Calculated properties

With DFT (r2SCAN), we obtain for Ba2ZnN2 [I4/mmm] a unit cell volume of 225.2 Å³ and a number of formula units Z of 2.